{"compound": "VW3S4Se4", "space_group": "P-6m2", "method": "PBE+D3(BJ)", "unit cell volume (12 atoms) [Å³]": 219.7}
{"compound": "Mg2Si2P3Bi", "space_group": "C2", "method": "r²SCAN", "volume of the conventional unit cell (Z = 2) [Å³]": 372.2}
{"compound": "gadolinium cobalt germanide GdCoGe3", "space_group": "I4mm", "method": "PET-OMat-S (machine-learned potential)", "unit cell volume (10 atoms) [Å³]": 181.0}
{"compound": "L10 PtV", "method": "r2SCAN-L", "unit cell volume [Å³]": 28.48, "number of formula units Z": 1}